First-principles data

r²SCAN gives La3Rh8In (R3m) an energy above the hull (EAH) of 52 meV atom⁻¹, an atomization energy per atom of 5.39 eV atom⁻¹, a D(EF) of 0.95 per eV per atom, a bare Sommerfeld coefficient of 26.9 mJ/(mol K²) and a ρ_calc of 10.26 g/cm^3.